{"formula": "TiSn7O16", "sg": "Immm, #71", "xc": "DFT-r2SCAN", "energy above hull [meV/atom]": 15, "cohesive energy [eV/atom]": 5.08, "density [g/cm³]": 6.61, "formation energy with spin-orbit coupling [eV/atom]": -2.030}
{"formula": "D022-MgAl3", "xc": "DFT-r2SCAN", "density [g/cm³]": 2.53, "energy above competing phases [meV/atom]": 27, "cohesive energy [eV/atom]": 3.11, "states at Fermi level [per eV per atom]": 0.36}